At the HSE level, CrB [Cmcm] shows an E_f of -0.10 eV atom⁻¹. Experiment gives it a formation enthalpy of -75.4 kJ/mol (orthorhombic). At the r²SCAN level, Ru5Al4Sn [P4/mmm] shows an E_f of -0.57 eV atom⁻¹. At the GGA-PBEsol level, SrNbNO₂ [Ima2] shows an E_f of -2.38 eV atom⁻¹. According to revTPSS, NaYTe₄O₁₀ [P4₂/nbc] has an E_f of -1.61 eV atom⁻¹. At the r²SCAN level, W2N [P63/mmc] shows an E_f of -0.25 eV atom⁻¹. In the lab, W2N (Fm-3m) shows a formation enthalpy of -71 kJ/mol (298 K). According to TM, KInS₂ [C2] (remark: doubtful: it includes the strain energy of another functional's geometry) has an E_f of -0.92 eV atom⁻¹. At the r²SCAN-L level, Pb₂Hg₃Se₂Te₃ [C2/m] (remark: doubtful: it includes the strain energy of another functional's geometry) shows an E_f of -0.22 eV atom⁻¹. At the r²SCAN level, MgTi2B6 [P6/mmm] shows an E_f of -0.79 eV atom⁻¹. According to r²SCAN, Mn₂ZrGa [Fm-3m] has an E_f of -0.19 eV atom⁻¹. According to r²SCAN+rVV10, PbThCl6 [P-1] (no spin) has an E_f of -2.11 eV atom⁻¹. At the r²SCAN level, V₇S₈ [P3₁21] shows an E_f of -1.30 eV atom⁻¹. According to GGA-PBEsol, Ti₃Zn₄Al₅ [Pmmm] has an E_f of -0.38 eV atom⁻¹. According to r²SCAN+U, dorallcharite (TlFe₃(SO₄)₂(OH)₆) has an E_f of -1.46 eV atom⁻¹. At the r²SCAN+rVV10 level, Ca₄PI₅ [C2/m] shows an E_f of -1.78 eV atom⁻¹. According to r²SCAN+D3(BJ), a 2D form of ZrS₂Br₂ [C2/m] (1 ML) has an E_f of -1.48 eV atom⁻¹. At the PET-OMat-S (machine-learned potential) level, Zr3Hf3Ge2Si [P-62m] shows an E_f of -0.71 eV atom⁻¹. At the r²SCAN+rVV10 level, Cs₂Rb₃InBr₆ [C2/m] shows an E_f of -1.76 eV atom⁻¹. At the r²SCAN+rVV10 level, Gd₂H₂ICl₃ [P3m1] shows an E_f of -1.90 eV atom⁻¹. At the r²SCAN+rVV10 level, Ba16Sn7CS32 [P1] shows an E_f of -1.64 eV atom⁻¹. According to r²SCAN+rVV10, a random substitutional alloy of Pb₀.₅Sc₀.₅Se [Fm-3m] (remark: The cell didn't keep the structure that is given, since its atoms moved up to 2.3 Å from their sites and it was strained by 11%, so its values are those of a distorted form) has an E_f of -1.22 eV atom⁻¹. At the PET-OMAD-S (machine-learned potential) level, MgHfSb [P4/nmm] shows an E_f of -0.46 eV atom⁻¹. According to r²SCAN, Nb2Ru2In [Cmcm] has an E_f of -0.26 eV atom⁻¹. At the r²SCAN level, Mg₄Pd₅Sn₄ [R3m] shows an E_f of -0.60 eV atom⁻¹. At the r²SCAN+rVV10 level, C₁₆H₂₀CuN₄O₆ [P-1] shows an E_f of -0.33 eV atom⁻¹.